| compound | space group | theory | result |
|---|---|---|---|
| BaIrS2 | Cmcm | r2SCAN+rVV10 | volume of the conventional unit cell (Z = 4) 390.4 Å³; volume per atom 24.40 Å³ |
| KSi3As3 | Pbam | r²SCAN | unit cell volume 715.4 Å³; number of atoms in the cell 28 |
| C14 Laves phase ScRe2 | - | PBE | cell volume V (Z = 4) 208.3 Å³; volume per atom 17.36 Å³ |
| AlTaNi2 | P4/mmm | HSE06 | unit-cell volume 51.31 Å³; number of formula units Z 1 |
| KInSn2 | Cmcm | r²SCAN | volume of the unit cell 543.0 Å³; number of formula units Z 4; volume per atom 33.94 Å³ |
| MnB2O4 | C2/c | r2SCAN+U | cell volume V 236.3 Å³; number of formula units Z 4; volume per atom 8.440 Å³ |
| MgScZr | I4mm | LDA+SOC | conventional cell volume 130.5 Å³; number of atoms in the cell 6 |
| CrFe4Co | F-43m | HSEsol | cell volume V (Z = 4) 306.0 Å³; volume per atom 12.75 Å³ |
| lutetium(III) selenide (Lu2Se3) | Immm | r²SCAN | cell volume V 273.5 Å³; number of formula units Z 2; volume per atom 27.35 Å³ |
| SrPd2Si2 | I4/mmm | r²SCAN | cell volume 185.5 Å³; number of formula units Z 2 |
| Ga4NAs2Bi | I-42m | PBEsol | cell volume (Z = 2) 332.2 Å³ |
| Rb2LaUTe4 | P2/m | r2SCAN+rVV10 | cell volume V (8 atoms) 318.5 Å³ |
| CaSn2Te3 | Immm | PBEsol | volume of the unit cell (12 atoms) 377.5 Å³ |
| sodium hydride (NaH) | P6_3/mmc | r²SCAN | unit cell volume 55.83 Å³; number of formula units Z 2 |
| Tb5Te4 | I4/m | r2SCAN+rVV10 | cell volume (Z = 2) 548.5 Å³; volume per atom 30.47 Å³ |
| ordered GeS0.2Te0.8 | I4/mmm | vdW-DF-C09 | volume of the conventional unit cell (20 atoms) 513.3 Å³ |
| SrMg2Sb2 | P-3m1 | PBEsol | unit cell volume (Z = 1) 148.5 Å³ |
| Zr2Al | I4/mcm | MACE-MPA-0 (machine-learned potential) | cell volume 251.4 Å³; number of atoms in the cell 12 |
| Ra2MgF6 | I4/mmm | r²SCAN | unit cell volume 283.7 Å³; number of atoms in the cell 18; volume per atom 15.76 Å³ |
| inverse Heusler Fe2NiSi | - | r²SCAN | volume of the unit cell 177.9 Å³; number of atoms in the cell 16; volume per atom 11.12 Å³ |
| Hf2ZrSiO8 | Pmm2 | LDA | unit cell volume 122.2 Å³; number of formula units Z 1 |
| Li2Au | R3m | rev-vdW-DF2 | conventional cell volume (hexagonal axes, 9 atoms) 152.5 Å³; volume per atom 16.95 Å³ |
| C15 ZrFe2 | - | PBEsol, at 300 K with vibrations, on the crystal relaxed again in that | cell volume V (24 atoms) 333.6 Å³ |
| Cs2H4AsPO8 | Pm | r²SCAN | cell volume V (16 atoms) 240.4 Å³; volume per atom 15.02 Å³ |